r2SCAN predicts that monoclinic Sr₂CeSnO₆ (P2₁/c) has a 5p orbital population per Sn atom (occupied states) of 0.9, a tin 5p band centre (filled states only, valence band top at zero) of -3.09 eV, a 2p orbital population per O atom (occupied states) of 5.0 and an oxygen 2p band centre (filled states only, valence band top at zero) of -1.39 eV.